DFT results

Compound  Symmetry  Theory  CIELAB lightness  CIELAB red-green coordinate a*  CIELAB b* (+ yellow, − blue)  Chroma (C*ab)
MgNbAu2  P4/mmm, #123  r2SCAN meta-GGA  79  2  5  6